LaAuIn6 (space group P4/mmm, No. 123) was studied in r2SCAN, where its density of states at the Fermi level equals 0.26 per eV per atom. Ba8IrPdAu2 (space group P2/m) was studied in r2SCAN, where its average QTAIM charge of Ba equals 0.91 e, its average QTAIM charge of Ir equals -2.17 e, its average QTAIM charge of Pd equals -1.76 e and its average QTAIM charge of Au equals -1.69 e.